DFT results

Crystal  Space group  Case  Theory  Result
Mg10(CN2)9BrCl  P2/m, monoclinic  -  r2SCAN+rVV10  barrier to sliding 1.28 meV/Å²
KSrCrF6  P-31c, trigonal  -  r2SCAN+U  distance to the next valence band of its spin 0.00 eV; distance to the valence top of the other spin 2.30 eV
CoPt4Ni3Si4  Pm, monoclinic  under biaxial strain of -1.5% in the (001) plane  r²SCAN  longest distance from Ni to its first shell of neighbours 2.853 Å; strain normal to the (001) plane 1.732 %
LaCo3Si7  R-3c  -  r²SCAN  resistivity times mean free path along worst axis 81.5 ×10⁻¹⁶ Ω m²
Co5Ga3  Cmmm  -  r²SCAN  interband ε2 (3 eV) 9.5; interband ε2 (5 eV) 7.2
Al3NPAs  P3m1, trigonal  -  PET-OMAD-S (machine-learned potential)  shear modulus (Hill average) 36.39 GPa; Young's modulus (Hill average) 96.50 GPa; elastic constant C11 129.6 GPa; elastic constant C12 69.58 GPa; elastic constant C13 60.45 GPa; elastic constant C33 201.8 GPa
SrHCl  P4/nmm  -  r2SCAN+rVV10  energy of formation -1.88 eV/atom
maricite-type sodium manganese(II) phosphate  -  -  r2SCAN+U and HSE06  static permittivity 15.2